Calculated properties

Ni₁₂PtGa₃ (P4/mmm) / r2SCAN meta-GGA / energy above hull: 21 meV/atom / cohesive energy: 4.59 eV/atom / states at Fermi level: 0.82 per eV per atom / unenhanced Sommerfeld coefficient: 30.9 mJ/(mol K²) / density: 10.19 g/cm³ / formation energy with spin-orbit coupling: -0.217 eV/atom
Mg₂TiIn₄ (I4/mmm) / r2SCAN meta-GGA / energy above hull: 22 meV/atom / cohesive energy: 2.70 eV/atom / states at Fermi level: 0.28 per eV per atom / unenhanced Sommerfeld coefficient: 4.62 mJ/(mol K²) / density: 5.80 g/cm³
La₂MnNi₃As₄ (P-4m2) / r2SCAN meta-GGA / energy above hull: 36 meV/atom / cohesive energy: 4.57 eV/atom / states at Fermi level: 0.38 per eV per atom / unenhanced Sommerfeld coefficient: 9.0 mJ/(mol K²) / density: 7.59 g/cm³
Ca₂Pd₂Cu (Immm) / r2SCAN meta-GGA / energy above hull: 0.0 meV/atom / cohesive energy: 3.83 eV/atom / states at Fermi level: 0.31 per eV per atom / unenhanced Sommerfeld coefficient: 3.65 mJ/(mol K²) / density: 5.77 g/cm³
LaCuPb (P6₃/mmc) / r2SCAN meta-GGA / energy above hull: 33 meV/atom / cohesive energy: 4.08 eV/atom / states at Fermi level: 0.16 per eV per atom / unenhanced Sommerfeld coefficient: 1.11 mJ/(mol K²) / density: 8.76 g/cm³ / formation energy with spin-orbit coupling: -0.545 eV/atom
Y₄AuS₂ (Cmcm) / r2SCAN meta-GGA / energy above hull: 2 meV/atom / cohesive energy: 5.30 eV/atom / states at Fermi level: 0.44 per eV per atom / unenhanced Sommerfeld coefficient: 7.28 mJ/(mol K²) / density: 6.05 g/cm³ / formation energy with spin-orbit coupling: -1.627 eV/atom
Ag3ScF7 (Cm) / r2SCAN meta-GGA / energy above hull: 43 meV/atom / cohesive energy: 4.01 eV/atom / states at Fermi level: 0.54 per eV per atom / unenhanced Sommerfeld coefficient: 13.9 mJ/(mol K²) / density: 5.39 g/cm³
HfVRh₄Zn₂ (P4/mmm) / r2SCAN meta-GGA / energy above hull: 16 meV/atom / cohesive energy: 5.16 eV/atom / states at Fermi level: 0.42 per eV per atom / unenhanced Sommerfeld coefficient: 7.92 mJ/(mol K²) / density: 11.25 g/cm³ / formation energy with spin-orbit coupling: -0.690 eV/atom
TiCoRhGe (F-43m) / r2SCAN meta-GGA / energy above hull: 34 meV/atom / cohesive energy: 5.32 eV/atom / states at Fermi level: 0.13 per eV per atom / unenhanced Sommerfeld coefficient: 1.20 mJ/(mol K²) / density: 8.72 g/cm³
Ca₃Au₃Ge (C2/m) / r2SCAN meta-GGA / energy above hull: 59 meV/atom / cohesive energy: 3.68 eV/atom / states at Fermi level: 0.42 per eV per atom / unenhanced Sommerfeld coefficient: 7.00 mJ/(mol K²) / density: 7.79 g/cm³ / formation energy with spin-orbit coupling: -0.776 eV/atom
AgAu₅Sn₆ (C2/m) / r2SCAN meta-GGA / energy above hull: 81 meV/atom / cohesive energy: 3.33 eV/atom / states at Fermi level: 0.38 per eV per atom / unenhanced Sommerfeld coefficient: 10.7 mJ/(mol K²) / density: 11.05 g/cm³ / formation energy with spin-orbit coupling: -0.031 eV/atom
DyIr2Si2 (P4/nmm) / r2SCAN meta-GGA (remark: 4f levels left out) / energy above hull: 29 meV/atom / states at Fermi level: 0.43 per eV per atom / unenhanced Sommerfeld coefficient: 5.10 mJ/(mol K²) / density: 12.13 g/cm³ / formation energy with spin-orbit coupling: -1.149 eV/atom
Mn6CoNi (P4/mmm) / r2SCAN meta-GGA / energy above hull: 66 meV/atom / cohesive energy: 3.69 eV/atom / states at Fermi level: 0.37 per eV per atom / unenhanced Sommerfeld coefficient: 6.96 mJ/(mol K²) / density: 7.30 g/cm³
Ba₂Ca₃Pd₄ (P2₁/c) / r2SCAN meta-GGA / energy above hull: 0.0 meV/atom / cohesive energy: 3.58 eV/atom / states at Fermi level: 0.40 per eV per atom / unenhanced Sommerfeld coefficient: 8.46 mJ/(mol K²) / density: 5.53 g/cm³
Sr3PtI3 (P21/m) / r2SCAN+rVV10 / energy above hull: 26 meV/atom / cohesive energy: 3.83 eV/atom / states at Fermi level: 0.32 per eV per atom / unenhanced Sommerfeld coefficient: 5.18 mJ/(mol K²) / density: 5.19 g/cm³ / formation energy with spin-orbit coupling: -1.470 eV/atom
Mn6Ge2N (P-4m2) / r2SCAN meta-GGA / energy above hull: 20 meV/atom / cohesive energy: 3.82 eV/atom / states at Fermi level: 0.52 per eV per atom / unenhanced Sommerfeld coefficient: 11.07 mJ/(mol K²) / density: 6.58 g/cm³
La4CuAu3 (Pmm2) / r2SCAN meta-GGA / energy above hull: 11 meV/atom / cohesive energy: 4.44 eV/atom / states at Fermi level: 0.64 per eV per atom / unenhanced Sommerfeld coefficient: 12.08 mJ/(mol K²) / density: 9.24 g/cm³ / formation energy with spin-orbit coupling: -0.730 eV/atom
Nb3B2 (P4/mbm) / r2SCAN meta-GGA / energy above hull: 0.0 meV/atom / cohesive energy: 7.05 eV/atom / states at Fermi level: 0.27 per eV per atom / unenhanced Sommerfeld coefficient: 3.15 mJ/(mol K²) / density: 7.86 g/cm³; vs observed: density 8 g/cm³ (X-ray)
CrMnBeAl (F-43m) / r2SCAN meta-GGA / energy above hull: 120 meV/atom / cohesive energy: 3.67 eV/atom / states at Fermi level: 0.07 per eV per atom / unenhanced Sommerfeld coefficient: 0.64 mJ/(mol K²) / density: 4.95 g/cm³
PrNi₃ (R-3m) / r2SCAN meta-GGA / energy above hull: 6 meV/atom / states at Fermi level: 0.75 per eV per atom / unenhanced Sommerfeld coefficient: 7.08 mJ/(mol K²) / density: 8.78 g/cm³ / net moment without 4f moments: 0.53 μB per formula unit
BaPt₃Al₂ (P6/mmm) / r2SCAN meta-GGA / energy above hull: 5 meV/atom / cohesive energy: 5.41 eV/atom / states at Fermi level: 0.36 per eV per atom / unenhanced Sommerfeld coefficient: 5.10 mJ/(mol K²) / density: 11.3 g/cm³ / formation energy with spin-orbit coupling: -1.003 eV/atom
FeNi₂Ir (P4/mmm) / r2SCAN meta-GGA / energy above hull: 9 meV/atom / cohesive energy: 5.39 eV/atom / states at Fermi level: 0.53 per eV per atom / unenhanced Sommerfeld coefficient: 5.04 mJ/(mol K²) / density: 12.65 g/cm³ / formation energy with spin-orbit coupling: -0.115 eV/atom
Ca₂Pd₃Ga₄Si (P-4m2) / r2SCAN meta-GGA / energy above hull: 73 meV/atom / cohesive energy: 3.90 eV/atom / states at Fermi level: 0.40 per eV per atom / unenhanced Sommerfeld coefficient: 9.4 mJ/(mol K²) / density: 6.31 g/cm³
Zr5Al3 (I4/mcm) / r2SCAN meta-GGA / energy above hull: 23 meV/atom / cohesive energy: 5.33 eV/atom / states at Fermi level: 0.64 per eV per atom / unenhanced Sommerfeld coefficient: 12.00 mJ/(mol K²) / density: 5.38 g/cm³; vs observed: Zr5Al3 (phase not stated): density 5.392 g/cm³ (X-ray density)